compound, space group, case, theory, remark, result
orthorhombic Y3ScSb4, No. 65, -, r2SCAN+rVV10, "metallic, and in good metals electrons carry most of the heat", ratio of bulk modulus to shear modulus 1.63; compressional wave velocity 4.57 km/s; transverse sound velocity 2.65 km/s; vm 2.94 km/s; Debye characteristic temperature 287 K; minimum lattice contribution to the thermal conductivity 0.59 W/mK
tetragonal YNi2Si2, No. 129, -, r2SCAN, -, average partial charge on yttrium by Bader partitioning 1.74 e; average partial charge on nickel by Bader partitioning -0.83 e; average partial charge on silicon by Bader partitioning -0.04 e
monoclinic Tl2Ga3P3S3, No. 6, -, optB88-vdW, -, cell volume per atom 24.4 Å^3/atom
fresnoite (Ba2TiSi2O8), -, -, r2SCAN with HSE06 band edges, only lower bounds, p-type pinning level above the valence band edge 2.02 eV
orthorhombic V2CuGa, No. 40, -, SevenNet-0 (machine-learned potential), -, cell volume per atom 13.5 Å^3/atom
Pbca HfO2(010) on P-31m BaSb2O6(10-11), -, -, r2SCAN+rVV10 with HSE06 band edges, -, valence-band offset (HfO2 minus BaSb2O6) 0.55 eV; conduction-band offset (HfO2 minus BaSb2O6) 1.70 eV
cubic LaSc3Fe, No. 221, -, r2SCAN, -, CIE L* 81; CIELAB red-green coordinate a* -2; b* value 0.00; chroma (C*ab) 2
MnRhAs6, C2/m, -, r2SCAN, -, DOS at the Fermi level 0.30 per eV per atom
trigonal TlMnSbI6, No. 149, -, r2SCAN+U+rVV10, -, electron effective mass in the ab plane 0.84 mₑ; electron effective mass me* along the c direction 0.56 mₑ
tetragonal Fe5Pd, No. 129, -, r2SCAN, -, cell volume per atom 12.4 Å^3/atom
orthorhombic Mg2ZnF6, No. 58, at a temperature of 300 K, r2SCAN, -, median free path of the heat carriers 29 nm; median group velocity vg of the heat carriers 2.8 km/s; τ_median of heat-conducting phonons 8.1 ps
rhombohedral ordered Mg0.5Cd0.5Te, No. 160, -, r2SCAN+rVV10 with HSE06 band edges, -, p-type pinning level above the valence band edge 0.06 eV; n-type pinning energy below the conduction band minimum -0.05 eV
monoclinic ordered HfS1.25Te0.75, No. 6, "ε_[100] = -0.8%, uniaxial", r2SCAN+D3(BJ), -, longest Te–X distance (X = first-shell neighbor) 2.893 Å; mean transverse normal strain 0.150 %
hexagonal VSe, No. 194, "ε_[0001] = -1%, uniaxial", r2SCAN, not the ground state, net spin moment 1.49 μB per atom
orthorhombic Ti2O3(SO4), No. 72, -, r2SCAN+rVV10, -, formation energy per atom -2.51 eV per atom
tetragonal ZrNi6Al, No. 123, under an applied pressure of 8 GPa, r2SCAN, -, softest optical mode frequency at q = 0 (negative if unstable) 151.8 cm-1
La3Ir2Ga4, C2/m, -, r2SCAN, -, number of electrons in occupied 4s states per Ga atom 1.1; occupied Ga 4s band centre relative to EF -6.43 eV; number of electrons in occupied 4p states per Ga atom 2.1; occupied Ga 4p band centre relative to EF -2.43 eV
orthorhombic TaMo, No. 65, -, r2SCAN, -, spectral reflectance R(λ) at 450 nm 60 %; spectral reflectance R(λ) at 550 nm 59 %; spectral reflectance R(λ) at 633 nm 59 %; spectral reflectance R(λ) at 650 nm 60 %
Zr2TiInC, P4/mmm, -, r2SCAN, -, average interband dielectric loss factor ε″ over the 800–2500 nm band 18
rhombohedral ZrOHI, No. 166, keeping the ThOHI lattice, rVV10, -, softest optical mode frequency at q = 0 (negative if unstable) -145.2 cm-1
Fe8Pt6CoPd, P-1, -, HSE06, -, largest on-site spin moment 3.574 μB
rhombohedral PtV2Te3, No. 166, -, r2SCAN+rVV10, the magnetic order is undecided, net spin moment 0.00 μB per atom
monoclinic La6MgRu2, No. 12, -, r2SCAN, -, average interband dielectric loss factor ε″ over the 800–2500 nm band 47
KVNiAs2, I-4m2, -, HSE06, -, maximum absolute local magnetic moment on V (atomic-sphere integration) 1.18 μB